First-principles data

* Zn₃Ta [P4/mmm]: r2SCAN+SOC cell volume V 59.08 Å³, number of formula units Z 1, volume per atom 14.77 Å³